Computed values

r²SCAN+U run on triclinic InNiF6 (#2), 600 K finished: median phonon mean free path for heat conduction = 11 nm, median group speed of heat-conducting phonon modes = 2.9 km/s, median τ of heat-carrying phonons = 3.5 ps